First-principles data

- tetragonal CuInGa₄Se₈ (No. 111): r2SCAN with spin–orbit coupling valence-band spin splitting 0.00 meV, conduction band spin-splitting energy 0.00 meV, coefficient α of the linear-in-k spin splitting in the conduction band 0.09 eV Å
- monoclinic Ca(SH)Cl (No. 12): r2SCAN with spin–orbit coupling valence-band spin splitting 0.00 meV, spin-splitting coefficient αVB 0.00 eV Å, conduction band spin-splitting energy 0.00 meV, coefficient α of the linear-in-k spin splitting in the conduction band 0.00 eV Å
- rhombohedral NaLuTe₂ (No. 166): r2SCAN with spin–orbit coupling valence-band spin splitting 0.00 meV, spin-splitting coefficient αVB 0.00 eV Å, conduction band spin-splitting energy 0.00 meV, coefficient α of the linear-in-k spin splitting in the conduction band 0.00 eV Å
- K2Ag2HgCl6 (C2/m): r2SCAN with spin–orbit coupling valence-band spin splitting 0.00 meV, spin-splitting coefficient αVB 0.00 eV Å, conduction band spin-splitting energy 0.00 meV, coefficient α of the linear-in-k spin splitting in the conduction band 0.00 eV Å
- trigonal Mo₃Se₂S₄ (No. 156): r2SCAN with spin–orbit coupling valence-band spin splitting 180 meV, conduction band spin-splitting energy 3 meV
- monoclinic LaSnF₇ (No. 4): r2SCAN with spin–orbit coupling valence-band spin splitting 1 meV, conduction band spin-splitting energy 0.00 meV
- monoclinic Tl₂ThBr₆ (No. 14): r2SCAN with spin–orbit coupling valence-band spin splitting 0.00 meV, spin-splitting coefficient αVB 0.00 eV Å, conduction band spin-splitting energy 0.00 meV, coefficient α of the linear-in-k spin splitting in the conduction band 0.00 eV Å
- monoclinic Tl₂Ge₂S₅ (No. 15): r2SCAN with spin–orbit coupling valence-band spin splitting 0.00 meV, spin-splitting coefficient αVB 0.00 eV Å, conduction band spin-splitting energy 0.00 meV, coefficient α of the linear-in-k spin splitting in the conduction band 0.00 eV Å
- C18H20Cl6N2O2Pt (P-1): r2SCAN with spin–orbit coupling valence-band spin splitting 0.00 meV, spin-splitting coefficient αVB 0.00 eV Å, conduction band spin-splitting energy 0.00 meV, coefficient α of the linear-in-k spin splitting in the conduction band 0.00 eV Å
- trigonal ordered PbI₀.₇₅Br₁.₂₅ (No. 156): r2SCAN with spin–orbit coupling valence-band spin splitting 45 meV, spin-splitting coefficient αVB 0.42 eV Å, conduction band spin-splitting energy 0.00 meV
- orthorhombic C₂H₆O₆Sr (No. 19): r2SCAN with spin–orbit coupling valence-band spin splitting 2 meV, conduction band spin-splitting energy 0.00 meV
- monoclinic Li₄PbGeO₆ (No. 5): r2SCAN with spin–orbit coupling valence-band spin splitting 20 meV, conduction band spin-splitting energy 0.00 meV